DFT results

Calculations on Se on Zn's site in Zn4Te3Se (P-43m) with r²SCAN+rVV10 with HSE06 band edges yield a transition level above valence band (+2/+1) of 0.01 eV, a transition level below conduction band (+2/+1) of 2.07 eV, a transition level above valence band (+1/0) of 0.25 eV, a transition level above valence band (0/-2) of 1.48 eV and a transition level below conduction band (0/-2) of 0.60 eV.
Calculations on portlandite (CaH₂O₂) with rVV10 yield a formation energy of -2.01 eV/atom. Experimentally, it has a formation enthalpy of -986.59 kJ/mol (298 K).